Calculated properties

r2SCAN gives Cs4IrO5 (space group I4, no. 79) a magnetic moment of 0.00 μB/formula unit. r2SCAN predicts that TaMn2 (space group P63/mmc) has a net moment of 0.00 μB/formula unit. PBEsol predicts that Zr3Nb2GaAl3 (space group P63/mcm, no. 193) has a magnetic moment per formula unit of 0.00 μB. r2SCAN+rVV10 gives RhTeCl (space group R3m, no. 160) a total spin moment of 0.00 μB/formula unit. r2SCAN gives Fe3Pt2Pd3 (space group P-4m2, no. 115) (remark: another spin order may be lower) a magnetic moment of 11.19 μB/formula unit. HSE06+D3 gives PbSnO3 (space group R-3, no. 148) a total magnetic moment of 0.00 μB/formula unit. r2SCAN+U gives Cs2Cu3NiF10 (space group P-1, no. 2) a magnetic moment of 1.00 μB/formula unit. r2SCAN+U gives Rb2LiFeF6 (space group Fm-3m, no. 225) a net moment of 0.00 μB/formula unit. HSEsol gives MnCo2ZnF8 (space group Pm, no. 6) (remark: another spin order may be lower) a net moment per formula unit of 11.00 μB. r2SCAN gives Mn3Co6Sn2As (space group I4/mmm, no. 139) a net magnetic moment of 16.10 μB per formula unit. r2SCAN+U+rVV10 gives NaMnPO4·H2O (space group Pmn21, no. 31) a total magnetic moment per formula unit of 0.00 μB. r2SCAN+U gives MnVO4 (space group I41md, no. 109) a net magnetic moment of 4.00 μB per formula unit. r2SCAN gives Ta2Ru (space group P4/mmm, no. 123) a magnetic moment of 0.00 μB/formula unit. r2SCAN gives Mn4Cr3Se8 (space group R-3m) a total magnetic moment of 9.95 μB/formula unit. r2SCAN+D4 gives (H2OCl)(SO3Cl) (space group Cm, no. 8) a magnetic moment per formula unit of 0.00 μB. r2SCAN gives Li3CaAsTe (space group Pmc21, no. 26) a magnetic moment of 0.00 μB/formula unit. r2SCAN gives YbBiO4 (space group P2/c, no. 13) (remark: the magnetic order is undecided) a net magnetic moment of 1.00 μB/formula unit. r2SCAN predicts that CsLa2Te2F3 (space group R-3m, no. 166) has a net moment per formula unit of 0.00 μB. r2SCAN predicts that Cu2AlRhO4 (space group C2/m, no. 12) has a net magnetic moment of 0.00 μB per formula unit. r2SCAN+U gives TlCo2Cl6 (space group P-31m, no. 162) a net magnetic moment of 5.41 μB per formula unit. r2SCAN predicts that LiTlF4 (space group I41/a) has a magnetic moment per formula unit of 0.00 μB. r2SCAN+rVV10 predicts that Sc2SbS5 (space group C2/m, no. 12) has a magnetic moment of 0.00 μB per formula unit. mBEEF predicts that CaFeO3 (space group Pnma, no. 62) has a magnetic moment of 3.85 μB per formula unit. r2SCAN gives TlAg3O3 (space group P63/m, no. 176) a magnetic moment of 0.00 μB/formula unit.